We ran r2SCAN+rVV10 on SrCaCdP2 (Cmc21) and found that its phonon free energy F_ph(50 K) is 32 meV per atom, its phonon free energy F_ph(100 K) is 28 meV per atom, its phonon free energy F_ph(200 K) is 9 meV per atom, its phonon free energy F_ph(298 K) is -21 meV per atom, its phonon free energy F_ph(600 K) is -155 meV per atom and its phonon free energy F_ph(1000 K) is -391 meV per atom.
When monoclinic Ag2O3S (No. 14) is calculated with r2SCAN, the phonon free energy F_ph(50 K) is 61 meV per atom, the phonon free energy F_ph(100 K) is 57 meV per atom, the phonon free energy F_ph(200 K) is 39 meV per atom, the phonon free energy F_ph(298 K) is 12 meV per atom, the phonon free energy F_ph(600 K) is -105 meV per atom and the phonon free energy F_ph(1000 K) is -314 meV per atom.
We ran r2SCAN on orthorhombic GeLi2O3 (No. 36) and found that its phonon free energy F_ph(50 K) is 78 meV per atom, its phonon free energy F_ph(100 K) is 77 meV per atom, its phonon free energy F_ph(200 K) is 71 meV per atom, its phonon free energy F_ph(298 K) is 58 meV per atom, its phonon free energy F_ph(600 K) is -14 meV per atom and its phonon free energy F_ph(1000 K) is -164 meV per atom.
When CeAsO4 (P21/c) is calculated with r2SCAN+U, the phonon free energy F_ph(50 K) is 69 meV per atom, the phonon free energy F_ph(100 K) is 67 meV per atom, the phonon free energy F_ph(200 K) is 56 meV per atom, the phonon free energy F_ph(298 K) is 37 meV per atom, the phonon free energy F_ph(600 K) is -55 meV per atom and the phonon free energy F_ph(1000 K) is -232 meV per atom.
When PtSnSe (Pca21) is calculated with r2SCAN, the phonon free energy F_ph(50 K) is 27 meV per atom, the phonon free energy F_ph(100 K) is 23 meV per atom, the phonon free energy F_ph(200 K) is 3 meV per atom, the phonon free energy F_ph(298 K) is -29 meV per atom, the phonon free energy F_ph(600 K) is -169 meV per atom and the phonon free energy F_ph(1000 K) is -414 meV per atom.
When orthorhombic CaO2Zn (No. 62) is calculated with r2SCAN, the phonon free energy F_ph(50 K) is 54 meV per atom, the phonon free energy F_ph(100 K) is 53 meV per atom, the phonon free energy F_ph(200 K) is 43 meV per atom, the phonon free energy F_ph(298 K) is 24 meV per atom, the phonon free energy F_ph(600 K) is -72 meV per atom and the phonon free energy F_ph(1000 K) is -256 meV per atom.
We ran r2SCAN on NdS2 (P21/c) and found that its phonon free energy F_ph(50 K) is 35 meV per atom, its phonon free energy F_ph(100 K) is 32 meV per atom, its phonon free energy F_ph(200 K) is 15 meV per atom, its phonon free energy F_ph(298 K) is -12 meV per atom, its phonon free energy F_ph(600 K) is -137 meV per atom and its phonon free energy F_ph(1000 K) is -363 meV per atom.
When 2H-Te2W is calculated with r2SCAN+rVV10, the phonon free energy F_ph(50 K) is 26 meV per atom, the phonon free energy F_ph(100 K) is 22 meV per atom, the phonon free energy F_ph(200 K) is 0.0 meV per atom, the phonon free energy F_ph(298 K) is -34 meV per atom, the phonon free energy F_ph(600 K) is -179 meV per atom and the phonon free energy F_ph(1000 K) is -431 meV per atom.
We ran r2SCAN on tetragonal Hf2Ni (No. 140) and found that its phonon free energy F_ph(50 K) is 22 meV per atom, its phonon free energy F_ph(100 K) is 17 meV per atom, its phonon free energy F_ph(200 K) is -8 meV per atom, its phonon free energy F_ph(298 K) is -44 meV per atom, its phonon free energy F_ph(600 K) is -199 meV per atom and its phonon free energy F_ph(1000 K) is -464 meV per atom.
We ran r2SCAN on monoclinic Ca2Hf3O8 (No. 12) and found that its phonon free energy F_ph(50 K) is 63 meV per atom, its phonon free energy F_ph(100 K) is 61 meV per atom, its phonon free energy F_ph(200 K) is 52 meV per atom, its phonon free energy F_ph(298 K) is 35 meV per atom, its phonon free energy F_ph(600 K) is -54 meV per atom and its phonon free energy F_ph(1000 K) is -228 meV per atom.
When monoclinic BaS2Sn (No. 6) is calculated with r2SCAN+rVV10, the phonon free energy F_ph(50 K) is 26 meV per atom, the phonon free energy F_ph(100 K) is 21 meV per atom, the phonon free energy F_ph(200 K) is -2 meV per atom, the phonon free energy F_ph(298 K) is -36 meV per atom, the phonon free energy F_ph(600 K) is -185 meV per atom and the phonon free energy F_ph(1000 K) is -441 meV per atom.
We ran r2SCAN on monoclinic B2O5Sr2 (No. 14) and found that its phonon free energy F_ph(50 K) is 92 meV per atom, its phonon free energy F_ph(100 K) is 90 meV per atom, its phonon free energy F_ph(200 K) is 80 meV per atom, its phonon free energy F_ph(298 K) is 64 meV per atom, its phonon free energy F_ph(600 K) is -18 meV per atom and its phonon free energy F_ph(1000 K) is -177 meV per atom.
We ran r2SCAN on Na2ZrSe3 (C2/m) and found that its phonon free energy F_ph(50 K) is 25 meV per atom, its phonon free energy F_ph(100 K) is 21 meV per atom, its phonon free energy F_ph(200 K) is -1 meV per atom, its phonon free energy F_ph(298 K) is -35 meV per atom, its phonon free energy F_ph(600 K) is -181 meV per atom and its phonon free energy F_ph(1000 K) is -434 meV per atom.
When tetragonal AgAlSe4Zn2 (No. 121) is calculated with r2SCAN, the phonon free energy F_ph(50 K) is 29 meV per atom, the phonon free energy F_ph(100 K) is 24 meV per atom, the phonon free energy F_ph(200 K) is 2 meV per atom, the phonon free energy F_ph(298 K) is -31 meV per atom, the phonon free energy F_ph(600 K) is -176 meV per atom and the phonon free energy F_ph(1000 K) is -426 meV per atom.
We ran r2SCAN+U on triclinic F3O2V2 (No. 2) and found that its phonon free energy F_ph(50 K) is 65 meV per atom, its phonon free energy F_ph(100 K) is 64 meV per atom, its phonon free energy F_ph(200 K) is 56 meV per atom, its phonon free energy F_ph(298 K) is 42 meV per atom, its phonon free energy F_ph(600 K) is -41 meV per atom and its phonon free energy F_ph(1000 K) is -206 meV per atom.
When Ca3Hf2ZrN6 (C2/m) is calculated with r2SCAN, the phonon free energy F_ph(50 K) is 62 meV per atom, the phonon free energy F_ph(100 K) is 61 meV per atom, the phonon free energy F_ph(200 K) is 52 meV per atom, the phonon free energy F_ph(298 K) is 36 meV per atom, the phonon free energy F_ph(600 K) is -51 meV per atom and the phonon free energy F_ph(1000 K) is -222 meV per atom.